Simulation summary

Crystal	Symmetry	Theory	Result
NaAlH4	I41/a	r2SCAN	bulk modulus K 21 GPa
NiCeSb	#194	r2SCAN	largest site-resolved magnetic moment 1.00 Bohr magnetons; μ_0M_s 0.00 T; magnitude of the spin polarisation of the Fermi-level density of states 0.0 %; magnetic energy difference ΔE = E$_{other}$ − E$_{FM}$ (lowest-energy other order) -4 meV per magnetic atom
Co$_6$Li$_{11}$O$_{18}$	#43	r2SCAN+U	heat of formation -1.59 eV per atom
ZnAl2S4	Fd-3m	r2SCAN	CBM effective mass 0.44 m0